Calculated properties

DFT (r2SCAN) run on Ga6Co4La in P-6m2, No. 187 finished: La 5d orbital occupancy per atom = 2.3, DOS-weighted average of E − E_F over occupied La 5d states = -2.61 eV, La 4f orbital occupancy per atom = 0.2, DOS-weighted average of E − E_F over occupied La 4f states = -1.49 eV, Co 3d orbital occupancy per atom = 7.9, DOS-weighted average of E − E_F over occupied Co 3d states = -1.95 eV
r2SCAN+rVV10 run on Sr3BiAs in Pmmn finished: As 4p orbital occupancy per atom = 5.0, centroid of the occupied As 4p PDOS (E_VBM = 0) = -1.35 eV
r2SCAN+rVV10 run on CeAuI5 in C2/c finished: Ce 5d orbital occupancy per atom = 2.2, Ce 4f orbital occupancy per atom = 1.1, centroid of the occupied Ce 4f PDOS (E_VBM = 0) = -0.64 eV, Au 5d orbital occupancy per atom = 9.7, centroid of the occupied Au 5d PDOS (E_VBM = 0) = -3.02 eV, I 5p orbital occupancy per atom = 5.2
r2SCAN+rVV10 run on C14H18N2O4 in P-1, No. 2 finished: C 2p orbital occupancy per atom = 2.7, centroid of the occupied C 2p PDOS (E_VBM = 0) = -4.92 eV, H 1s orbital occupancy per atom = 0.7, centroid of the occupied H 1s PDOS (E_VBM = 0) = -5.58 eV, O 2p orbital occupancy per atom = 4.7, centroid of the occupied O 2p PDOS (E_VBM = 0) = -2.41 eV
DFT (r2SCAN) run on TaBaTeO6 in P-31c, No. 163 finished: Ba 5p orbital occupancy per atom = 5.9, DOS-weighted average of E − E_F over occupied Ba 5p states = -12.94 eV, Ta 5d orbital occupancy per atom = 2.3, DOS-weighted average of E − E_F over occupied Ta 5d states = -5.92 eV, Te 5s orbital occupancy per atom = 1.2, DOS-weighted average of E − E_F over occupied Te 5s states = -9.68 eV
DFT (r2SCAN) run on ordered La3In0.5Al0.5 in P4/mmm, No. 123 finished: La 5d orbital occupancy per atom = 2.3, DOS-weighted average of E − E_F over occupied La 5d states = -1.06 eV, La 4f orbital occupancy per atom = 0.1, DOS-weighted average of E − E_F over occupied La 4f states = -0.76 eV, In 5s orbital occupancy per atom = 1.2, DOS-weighted average of E − E_F over occupied In 5s states = -5.20 eV
r2SCAN+U run on TaCrGaO6 in P4_2nm, No. 102 finished: Ga 4s orbital occupancy per atom = 0.5, centroid of the occupied Ga 4s PDOS (E_VBM = 0) = -6.49 eV, Ga 4p orbital occupancy per atom = 0.7, centroid of the occupied Ga 4p PDOS (E_VBM = 0) = -4.59 eV, Cr 3d orbital occupancy per atom = 3.9, centroid of the occupied Cr 3d PDOS (E_VBM = 0) = -3.14 eV
DFT (r2SCAN) run on Ti2La3O4N3 in I-4m2, No. 119 finished: O 2p orbital occupancy per atom = 4.8, centroid of the occupied O 2p PDOS (E_VBM = 0) = -3.29 eV, N 2p orbital occupancy per atom = 4.1, centroid of the occupied N 2p PDOS (E_VBM = 0) = -2.00 eV
r2SCAN+rVV10 run on C25H20Cl4O8S4Si in I-4, No. 82 finished: H 1s orbital occupancy per atom = 0.7, centroid of the occupied H 1s PDOS (E_VBM = 0) = -6.05 eV, Si 3p orbital occupancy per atom = 1.8, centroid of the occupied Si 3p PDOS (E_VBM = 0) = -4.61 eV, C 2p orbital occupancy per atom = 2.7, centroid of the occupied C 2p PDOS (E_VBM = 0) = -5.35 eV
r2SCAN+rVV10 run on Bi4RhTe in C2/c, No. 15 finished: Te 5s orbital occupancy per atom = 1.9, DOS-weighted average of E − E_F over occupied Te 5s states = -11.11 eV, Te 5p orbital occupancy per atom = 4.3, DOS-weighted average of E − E_F over occupied Te 5p states = -2.70 eV
r2SCAN+rVV10 run on RhNi2Ba8 in C2/m, No. 12 finished: Ba 5p orbital occupancy per atom = 6.0, DOS-weighted average of E − E_F over occupied Ba 5p states = -14.22 eV, Ni 3d orbital occupancy per atom = 9.1, DOS-weighted average of E − E_F over occupied Ni 3d states = -1.40 eV, Rh 4d orbital occupancy per atom = 9.1, DOS-weighted average of E − E_F over occupied Rh 4d states = -1.99 eV
DFT (r2SCAN) run on Sr5Ni2Zn5 in C2/m finished: Ni 3d orbital occupancy per atom = 9.2, DOS-weighted average of E − E_F over occupied Ni 3d states = -1.50 eV, Zn 3d orbital occupancy per atom = 10, DOS-weighted average of E − E_F over occupied Zn 3d states = -7.35 eV